Computed values

DFT (r2SCAN) run on K2ZrO3 (space group C2/m) finished: volume of the unit cell (24 atoms) = 370.8 Å³
optB86b-vdW run on Ba16CuZn3Ga4N16 (space group P-1) finished: volume of the unit cell = 883.6 Å³, number of atoms in the cell = 40
WC run on Co2InGe (space group Fm-3m) finished: unit cell volume = 214.4 Å³, number of formula units Z = 4, volume per atom = 13.40 Å³
DFT (r2SCAN) run on α-Co2SiO4 finished: volume of the unit cell (Z = 4) = 292.6 Å³, volume per atom = 10.45 Å³
PET-MAD-S 1.6 (machine-learned potential) run on K2SnAs2 (space group Ibam) finished: unit cell volume (Z = 4) = 682.1 Å³
DFT (PBEsol) run on Hf4PdH2 (space group I4/mmm) finished: unit cell volume (14 atoms) = 210.8 Å³
DFT-LDA run on MgZnSi2O6 (space group R3) finished: unit-cell volume (hexagonal axes) = 260.2 Å³, number of atoms in the cell = 30
HSE06+D3 run on LuBr3 (space group R-3) finished: unit cell volume (hexagonal axes, 24 atoms) = 762.0 Å³